First-principles data

| Compound | Symmetry | Method | Formation enthalpy [eV/atom] |
|---|---|---|---|
| NdRuSi2 | P21/m | DFT (r2SCAN) | -0.90 |